DFT results

* strontium digallide (SrGa<sub>2</sub>) [P6/mmm]: r2SCAN width of the hyperbolic frequency range 0.00 eV, mean ε2 over 800–2500 nm (interband only, no Drude term) 15
* AgAu<sub>2</sub>Zn<sub>5</sub> intermetallic [I4/mmm]: r2SCAN width of the hyperbolic frequency range 0.00 eV, mean ε2 over 800–2500 nm (interband only, no Drude term) 36
* Y6Ni2Pd [Immm]: r2SCAN width of the hyperbolic frequency range 0.00 eV, mean ε2 over 800–2500 nm (interband only, no Drude term) 37
* zirconium copper arsenide Zr<sub>2</sub>CuAs<sub>4</sub> [P-4m2]: r2SCAN width of the hyperbolic frequency range 0.18 eV, mean ε2 over 800–2500 nm (interband only, no Drude term) 27
* Ag4InGa2 [Cmmm]: r2SCAN width of the hyperbolic frequency range 0.00 eV, mean ε2 over 800–2500 nm (interband only, no Drude term) 38
* YCu<sub>4</sub>Zn<sub>8</sub> intermetallic [I4/mmm]: r2SCAN width of the hyperbolic frequency range 0.00 eV, mean ε2 over 800–2500 nm (interband only, no Drude term) 52
* nickel tin telluride Ni<sub>5</sub>SnTe<sub>2</sub> [I4/mmm]: r²SCAN+rVV10 width of the hyperbolic frequency range 0.00 eV, mean ε2 over 800–2500 nm (interband only, no Drude term) 38
* scandium gallium oxide Sc<sub>4</sub>Ga<sub>2</sub>O [P2<sub>1</sub>/m]: r2SCAN width of the hyperbolic frequency range 0.00 eV, mean ε2 over 800–2500 nm (interband only, no Drude term) 32
* Zr<sub>3</sub>NiPt<sub>2</sub>Zn<sub>2</sub>Al [Amm2]: r2SCAN width of the hyperbolic frequency range 0.00 eV, mean ε2 over 800–2500 nm (interband only, no Drude term) 35
* Sc<sub>4</sub>InSiN<sub>2</sub> [P-6m2]: r2SCAN width of the hyperbolic frequency range 0.31 eV, mean ε2 over 800–2500 nm (interband only, no Drude term) 25
* Ni3Zn2Ge [P-3m1]: r2SCAN width of the hyperbolic frequency range 0.00 eV, mean ε2 over 800–2500 nm (interband only, no Drude term) 12
* SrAgGa3 [Cmcm]: r2SCAN width of the hyperbolic frequency range 0.00 eV, mean ε2 over 800–2500 nm (interband only, no Drude term) 36